DFT results

| compound | symmetry | theory | remark | result |
|---|---|---|---|---|
| Ba3Ag3Cd2InGe6 | F222, orthorhombic | DFT (PBEsol) | - | unit cell volume (Z = 4) 1393 Å³ |
| NaMnAs | P4/nmm, tetragonal | DFT (PBEsol) | - | unit cell volume 114.1 Å³; number of formula units Z 2 |
| IrSCl | P6_3mc, hexagonal | r²SCAN+rVV10 | - | unit cell volume 116.0 Å³; number of atoms in the cell 6 |
| Sr3Nb4O8Te | P2_1/m, monoclinic | DFT (PBEsol) | - | volume of the conventional unit cell (32 atoms) 490.6 Å³; volume per atom 15.33 Å³ |
| Sc3Ga2AlN6 | P3m1, trigonal | DFT (PBE) | - | unit cell volume (Z = 1) 156.1 Å³ |
| Li2TaNbO6 | R-3, rhombohedral | MACE-MPA-0+D3(BJ) (machine-learned potential) | - | unit cell volume (hexagonal axes) 323.3 Å³; number of atoms in the cell 30; volume per atom 10.78 Å³ |
| Li2Hg2TeSe | C2/m | r²SCAN+SOC | - | cell volume V 635.8 Å³; number of atoms in the cell 24; volume per atom 26.49 Å³ |
| ThCoCu4 | Cmmm, orthorhombic | DFT (r2SCAN) | - | unit cell volume (12 atoms) 179.2 Å³ |
| Mn2ZrO4 | P4_322, tetragonal | PBE+U | - | volume of the unit cell (28 atoms) 368.8 Å³ |
| RuCo | Pm-3m, cubic | DFT (PBE) | - | unit cell volume 25.04 Å³; number of formula units Z 1 |
| Ta5Ge4 | I4/m | DFT (r2SCAN) | - | volume of the unit cell (Z = 2) 336.8 Å³ |
| NbMo5Ir2 | P-4m2 | DFT (PBEsol) | - | volume of the conventional unit cell (8 atoms) 122.7 Å³ |
| LaNiSi2 | Cmcm, orthorhombic | MACE-MPA-0 (machine-learned potential) | - | unit-cell volume 289.9 Å³; number of formula units Z 4 |
| Hf2CoPtGe2 | P3m1, trigonal | MACE-MPA-0 (machine-learned potential) | - | unit cell volume (Z = 1) 101.3 Å³; volume per atom 16.88 Å³ |
| magnesite (MgCO3) | - | PET-OMat-S (machine-learned potential) | - | volume of the conventional unit cell (hexagonal axes, 30 atoms) 289.5 Å³; volume per atom 9.651 Å³ |
| YScV2O8 | I-4, tetragonal | DFT (r2SCAN) | - | unit cell volume 267.7 Å³; number of formula units Z 2; volume per atom 11.15 Å³ |
| LiYS2 | R-3m | DFT (PBEsol) | - | unit-cell volume (hexagonal axes) 235.2 Å³; number of atoms in the cell 12 |
| Zr3NbN | Pm-3m | DFT (r2SCAN) | - | unit-cell volume (5 atoms) 90.95 Å³ |
| In2Ge | Fm-3m, cubic | WC | - | unit-cell volume 309.4 Å³; number of formula units Z 4 |
| NiIrCu12 | P-1, triclinic | MACE-MPA-0 (machine-learned potential) | - | cell volume 170.1 Å³; number of formula units Z 1 |
| Al3P2As | P3m1, trigonal | PET-MAD-S 1.6 (machine-learned potential) | - | volume of the conventional unit cell 127.8 Å³; number of atoms in the cell 6 |
| alpha-Cs3Sb2Cl9 | P321 | DFT (PBEsol) | - | volume of the conventional unit cell 455.0 Å³; number of atoms in the cell 14; volume per atom 32.50 Å³ |
| MoGaSb | I4mm, tetragonal | r²SCAN+SOC | - | volume of the unit cell 103.2 Å³; number of formula units Z 2 |
| SnPbSi6 | R3m | DFT (r2SCAN) | - | cell volume (hexagonal axes) 570.2 Å³; number of atoms in the cell 24; volume per atom 23.76 Å³ |
| NbO | P-6m2, hexagonal | OFR2 | - | conventional cell volume 22.01 Å³; number of atoms in the cell 2 |
| C5H2NCl5 | P1, triclinic | r²SCAN+rVV10 | - | unit cell volume 228.8 Å³; number of formula units Z 1 |
| B2O3-II | - | DFT (r2SCAN) | - | unit cell volume (20 atoms) 149.0 Å³ |
| HgCdSBr | Cmmm, orthorhombic | r²SCAN+rVV10 | - | conventional cell volume (32 atoms) 857.3 Å³ |
| SrB2Se4 | Cccm, orthorhombic | DFT (r2SCAN) | - | volume of the unit cell 638.4 Å³; number of formula units Z 4; volume per atom 22.80 Å³ |
| UHSe2 | R3m, rhombohedral | r²SCAN+rVV10 | - | cell volume V (hexagonal axes) 248.8 Å³; number of formula units Z 3 |
| Ca5Ag4Zn | P4/mmm, tetragonal | r²SCAN+rVV10 | - | cell volume V (Z = 1) 244.1 Å³; volume per atom 24.41 Å³ |
| LaNiO6Br | P312, trigonal | HISS | not the ground state | cell volume V 111.7 Å³; number of atoms in the cell 9 |